La₄IrHg (F-43m) was studied in r²SCAN, where its net magnetic moment per f.u. equals 0.00 μ_B.
ScIrCoSi (F-43m) was studied in PBEsol+SOC (remark: another spin order may be lower), where its net magnetic moment per f.u. equals 0.99 μ_B.
Within GGA-PBEsol, CoPd3Ni2 (Amm2) (remark: another spin order may be lower) is found to have a net magnetic moment per f.u. of 4.42 μ_B.
Ba₄CePu₃O₁₂ (Cm) was studied in r2SCAN+U, where its net magnetic moment per f.u. equals 12.0 μ_B.